DFT results

r²SCAN run on LaZnSn (space group P-6m2) finished: M_tot = 0.00 μB per formula unit
r2SCAN+rVV10 run on V6O13 (space group C2/m) finished: M_tot = 4.00 μB per formula unit
PBE run on V3N2 (space group I4/mmm) finished: M_tot = 0.00 μB per formula unit
HSE06 run on K4BeSb2 (space group R-3m) finished: M_tot = 0.00 μB per formula unit
r²SCAN run on TmMg3Au2 (space group P-62m) (remark: 4f moments left out) finished: M_tot = 0.00 μB per formula unit
r²SCAN run on Ca3Sn2O7 (space group Pnma) finished: M_tot = 0.00 μB per formula unit
r²SCAN run on VHf2Se6 (space group P-31m) (remark: another spin order may be lower) finished: M_tot = 1.13 μB per formula unit
r²SCAN run on NiPt2Cu (space group R-3m) finished: M_tot = 1.30 μB per formula unit
r2SCAN+U run on Sr2TaMoO6 (space group I4/m) finished: M_tot = 0.00 μB per formula unit
GAM run on IrCo2 (space group C2/m) finished: M_tot = 4.41 μB per formula unit
r2SCAN+rVV10 run on ZrV2S5 (space group C2/m) finished: M_tot = 0.00 μB per formula unit
r²SCAN run on NiRhPtGe (space group Fmmm) finished: M_tot = 0.9 μB per formula unit